Calculated properties

At the r²SCAN level, Fe<sub>2</sub>TcAl in Fm-3m shows a unit cell volume of 206.9 Å³ and a number of atoms in the cell of 16.